DFT results

crystal, symmetry, case, method, remark, result
ordered GeSe0.25Te0.75, #6, -, HSE06, -, shortest distance from Ge to its first shell of neighbours 2.595 Å; longest distance from Ge to its first shell of neighbours 3.432 Å
AsHf2Ni9, #123, -, r2SCAN, -, states at the Fermi level per eV per atom of its element (Hf 5d) 0.093; states at the Fermi level per eV per atom of its element (Ni 3d) 0.31; states at the Fermi level per eV per atom of its element (As 4s) 0.017; states at the Fermi level per eV per atom of its element (As 4p) 0.60
CuGeNd3S7, #173, -, r2SCAN, -, "electrons per atom (filled shells, S 3p) 4.7; band centre from the valence band top (filled shells, S 3p) -2.57 eV"
zinc hydroxyfluoride, #62, -, r2SCAN, -, electron Frohlich coupling 2.43; electron polaron binding 140 meV; electron polaron mass 0.66 m_e; hole Frohlich coupling 6.00; mean longitudinal polar phonon 56 meV
GeRuTi4, #156, -, r2SCAN, -, density 6.55 g/cm³; energy above competing phases 194 meV/atom; cohesive energy 5.25 eV/atom; states at Fermi level 0.76 per eV per atom
Ba3Sn8Bi, P3m1, -, r2SCAN, -, absorption of a small sphere in water (400 to 700 nm) 14 μm²/μm³; absorption of a small sphere in water (700 to 1350 nm) 3.5 μm²/μm³
LiNaSe3U, #12, -, r2SCAN, -, states at Fermi level with spin-orbit coupling 0.15 per eV per atom
CuPt5, #12, -, r2SCAN, -, mean Bader charge (Pt) -0.09 e; mean Bader charge (Cu) 0.45 e
amorphous Si0.6Sc0.4O1.8 on 4H-SiC, -, -, r2SCAN with hybrid band edges, a learned potential made the glass, hole barrier 2.70 eV
"ZnCdSe (Zn content 43.75%)/ZnMgSe (Zn content 12.5%), coherently strained to (001)-oriented InP", -, -, HSE06 + SOC, -, electron barrier from the first layer into the second 0.872 eV; hole barrier from the first layer into the second 0.739 eV; calculated first layer's gap 1.68 eV; calculated second layer's gap 3.30 eV
P-3m1 La2O2S(0001)/Fm-3m BaTe(100) stack, -, -, r2SCAN+rVV10, -, work of separation 0.60 J/m²; shortest distance across 2.56 Å; interface dipole -0.56 eV
AgCsSe, #63, -, PBEsol, -, lowest optical phonon at the zone centre (negative if imaginary) 20.21 cm⁻¹
Ruddlesden-Popper Ba2ZrO4, I4/mmm, Zr 3d5/2 core level, HSE06, -, binding energy from the valence band top 177.60 eV
DyGe2Pt2, #139, -, r2SCAN, -, nearest neighbours (Ge–Ge) 2.42 Å; nearest neighbours (Pt–Ge) 2.50 Å; nearest neighbours (Dy–Pt) 3.27 Å
AuCo2CuSn4, #164, -, r2SCAN, -, density of states within about 0.2 eV of the Fermi level 0.565 states/eV per atom; shear modulus (Hill average) 46.98 GPa; Young's modulus (Hill average) 123.8 GPa; elastic constant C11 163.0 GPa; elastic constant C12 93.98 GPa; elastic constant C13 76.15 GPa
Pb3Se6SnSr2, #12, -, r2SCAN+rVV10, -, field gradient Vzz (Sr) 0.36 ×10²¹ V/m²; field gradient's asymmetry (Sr) 0.60; quadrupole coupling size (Sr) 2.63 MHz; highest NQR line (Sr) 0.425 MHz; field gradient Vzz (Sn) -0.80 ×10²¹ V/m²; field gradient's asymmetry (Sn) 0.62
Cs3F6Ir, #12, -, r2SCAN, -, electron effective mass 3.20 electron masses
Ba3P4Si2, #15, -, r2SCAN+rVV10, -, electron density of states mass 0.38 m_e; effective density of conduction states at 300 K 5.9e+18 per cm³; distance to the next conduction band 0.69 eV; hole mass 0.98 m_e; hole density of states mass 2.0 m_e; effective density of valence states at 300 K 7.2e+19 per cm³
L21 Au2InTm, -, "(111)-oriented surface, terminated by half a layer of In, with Au beneath", r2SCAN, -, work function 4.38 eV
Se3SiY4, #221, spin-orbit: if heavy, r2SCAN, -, "resistivity at 300 K of a square wire 8 nm wide in r2SCAN, with any correction for spin-orbit coupling 40.8 μΩ cm"
BaSr4N2Te2, C2/m, -, HSE06, -, lowest optical phonon at the zone centre (negative if imaginary) 52.38 cm⁻¹
Y6AsP2S3, C2/m, -, r2SCAN, -, resistivity times mean free path along worst axis 20.8 ×10⁻¹⁶ Ω m²
KBiPo2, R-3m, -, r2SCAN+rVV10, -, electron effective mass 0.10 electron masses
As2CaGa2, #194, electrons, HSE06 + SOC, -, "highest power factor over relaxation time (with a coefficient of at least 100 microvolt per K, 300 K) 5.8 ×10¹⁰ W/(m K² s)"
PS19Te4Zr12, -, sheet, r2SCAN, -, work function 6.35 eV
Fe3Ti13, #38, -, MACE-MPA-0 (machine-learned potential), -, shear modulus (Hill average) 36.31 GPa; Young's modulus (Hill average) 98.76 GPa; Poisson's ratio (Hill average) 0.360; longitudinal speed of sound in a polycrystal 5.590 km/s; transverse speed of sound in a polycrystal 2.616 km/s; elastic Debye temperature 352.1 K
Ge4PdRh3Sr2, #115, -, r2SCAN, -, absorption of a small sphere in water (400 to 700 nm) 30 μm²/μm³; absorption of a small sphere in water (700 to 1350 nm) 4.6 μm²/μm³
antiperovskite Sr3SnO, Pm-3m, -, N12, -, volume 26.5 Å³ per atom
sulphur dichloride, #19, -, r2SCAN+rVV10, -, mean on site force constant (S) 170 N/m; mean on site force constant (Cl) 98 N/m
BaO6SrZr2, #160, P = 5 GPa, PBEsol, -, volume 14.0 Å³ per atom
ruthenium diboride, #59, -, r2SCAN+DMFT at 600 K with a fixed double counting, -, "magnetic ions' share of the states at the poorer edge of the gap by DMFT, taken as 0 if there is no gap or a wide band sets it 0.00 %"
Ba2CoF6, #139, -, r2SCAN, -, formation energy -3.53 eV per atom